First-principles data

AM05 run on monoclinic Al3Fe2Ga (C2) finished: unit cell volume (12 atoms) = 150.3 Å³, volume per atom = 12.52 Å³
r2SCAN meta-GGA run on hexagonal CuGa3Sn2Y3 (P-62m) finished: volume of the unit cell = 196.7 Å³, number of formula units Z = 1, volume per atom = 21.86 Å³